## Hg2ZnTe3 (P3m1)
DFT-PBEsol results
volume of the unit cell: 194.0 Å³
number of atoms in the cell: 6

## VWO4 (I41md)
r2SCAN+rVV10 results
unit cell volume: 258.7 Å³
number of atoms in the cell: 24

## orthorhombic rubidium iodate (RbIO3) (Pmn2_1, orthorhombic)
DFT (r2SCAN) results
unit-cell volume (10 atoms): 187.1 Å³

## V3BC2 (P-3m1)
DFT (r2SCAN) results
conventional cell volume (12 atoms): 109.3 Å³